DFT results

formula	space group	system	method	remark	result
NiRh5	#123	-	PBEsol	-	electronic DOS in a window of about ±0.2 eV centered on the Fermi energy 1.465 states/eV per atom
β-Si3N4	P63/m	at 3 GPa	r2SCAN	-	dilatation ΔV/V -1.148 %
CuMnCl6	C2/m	-	r2SCAN+U+rVV10	-	E above hull 68 meV/atom; ρ_calc 2.97 g/cm^3
AlCa2NbO6	#14	-	an optimally tuned hybrid (PBE-based)	-	tuned percentage of short-range HF exchange 26.6 %; WF spread Ω for the orbital used to tune the hybrid 1.13 Å²
AlCrAsO6	P-31c	-	r2SCAN+U	-	V_zz(O) 9.36 ×10²¹ V/m²; (V_xx − V_yy)/V_zz at the O site 0.62; abs(C_Q) for O 5.80 MHz; O NQR frequency ν_NQR (highest line) 1.63 MHz
BaNiAgP	P4/nmm	-	r2SCAN	-	5d-projected local density of states at the Fermi level per eV per barium atom 0.49; 3d-projected local density of states at the Fermi level per eV per nickel atom 0.76; 4d-projected local density of states at the Fermi level per eV per silver atom 0.025; 3p-projected local density of states at the Fermi level per eV per phosphorus atom 0.48
Br6K2Pu	#12	-	r2SCAN+rVV10	-	calculated smallest direct gap 1.06 eV; calculated band-gap energy (incl. SOC) 0.90 eV
NaGaO2	Pna21	O vacancy, site 4a at 0.04 0.59 0.36	r2SCAN with HSE06 band edges	further charges may be stable	zero-phonon line for electron capture in charge state +2 2.43 eV; structural relaxation energy after a defect of charge +2 captures an electron 1.44 eV; avg. phonon energy (e⁻ capture at q = +2) 27 meV; lower-bound Huang-Rhys factor for capture of an electron by the defect with charge +2 53.6; classical ΔE_b for nonradiative electron capture at charge +2 0.17 eV; PL peak position for radiative electron capture by the +2 charge state 0.99 eV
La3S6Sb	#36	hole-type charge carriers	r2SCAN + spin-orbit coupling	-	Seebeck coefficient at 900 K and a carrier concentration of 1e+18 cm⁻³ 732 μV/K; Seebeck coefficient at 900 K and a carrier concentration of 1e+19 cm⁻³ 540 μV/K; Seebeck coefficient at 900 K and a carrier concentration of 1e+20 cm⁻³ 340 μV/K
InS	#58	-	r2SCAN + spin-orbit coupling	-	intrinsic conductivity normalised by the relaxation time τ at 900 K 0.00011 ×10¹⁸ per Ω m s
CuNi5Ti4	#123	-	r2SCAN	-	average Bader charge of Ti 1.36 e; average Bader charge of Ni -1.06 e; average Bader charge of Cu -0.15 e
La2Ir3CuGa4	P-4m2	-	r2SCAN	-	spectral reflectance R(λ) at 450 nm 54 %; spectral reflectance R(λ) at 550 nm 56 %; spectral reflectance R(λ) at 633 nm 51 %; spectral reflectance R(λ) at 650 nm 52 %